Computed values

## MAX-phase CGaTa₂
r²SCAN results
phonon-limited resistivity at 300 K: 19 μΩ cm